Simulation summary

| Compound | Space group | Theory | Remark | Result |
|---|---|---|---|---|
| CaCuBi | P6₃mc | PET-OMat-S (machine-learned potential) | - | θ_D from elastic constants 228.8 K |
| Na₃Tb₂YTe₆ | C2/m | HSE | 4f levels left out | theoretical min. direct gap 2.43 eV; theoretical electronic band gap E_g with SOC included 1.48 eV; theoretical direct band gap with SOC 2.30 eV |